Calculated properties

When SnAuCu (I4/mmm) is calculated with r2SCAN, the abs. cross section per particle volume (small sphere in water, 400–700 nm) is 14 μm²/μm³ and the abs. cross section per particle volume (small sphere in water, 700–1350 nm) is 2.1 μm²/μm³.
When Ru4PrB4 (I41/acd) is calculated with r2SCAN, the abs. cross section per particle volume (small sphere in water, 400–700 nm) is 12 μm²/μm³ and the abs. cross section per particle volume (small sphere in water, 700–1350 nm) is 3.4 μm²/μm³.
When RhYSb2 (P4/nmm) is calculated with r2SCAN, the abs. cross section per particle volume (small sphere in water, 400–700 nm) is 20 μm²/μm³ and the abs. cross section per particle volume (small sphere in water, 700–1350 nm) is 5.0 μm²/μm³.
We ran r2SCAN on Ni2Zn3In (P6/mmm) and found that its abs. cross section per particle volume (small sphere in water, 400–700 nm) is 13 μm²/μm³ and its abs. cross section per particle volume (small sphere in water, 700–1350 nm) is 9.4 μm²/μm³.
We ran r2SCAN on GaRuMo6 (Pm-3) and found that its abs. cross section per particle volume (small sphere in water, 400–700 nm) is 7.8 μm²/μm³ and its abs. cross section per particle volume (small sphere in water, 700–1350 nm) is 2.7 μm²/μm³.
When Rh4HfLa2As3 (P-4m2) is calculated with r2SCAN, the abs. cross section per particle volume (small sphere in water, 400–700 nm) is 11 μm²/μm³ and the abs. cross section per particle volume (small sphere in water, 700–1350 nm) is 4.8 μm²/μm³.
We ran r2SCAN on WRhZn (P4/nmm) and found that its abs. cross section per particle volume (small sphere in water, 400–700 nm) is 9.7 μm²/μm³ and its abs. cross section per particle volume (small sphere in water, 700–1350 nm) is 3.2 μm²/μm³.
When NbTh2B6C3 (P6/mmm) is calculated with r2SCAN, the abs. cross section per particle volume (small sphere in water, 400–700 nm) is 18 μm²/μm³ and the abs. cross section per particle volume (small sphere in water, 700–1350 nm) is 5.0 μm²/μm³.